{"formula": "Mn4Sb3As", "sg": "P-6m2", "xc": "LDA", "net magnetic moment [μB per formula unit]": 13.08}
{"formula": "DyMgCo₃Ni", "sg": "R3m", "xc": "r²SCAN", "remark": "4f moments left out", "net magnetic moment [μB per formula unit]": 4.18}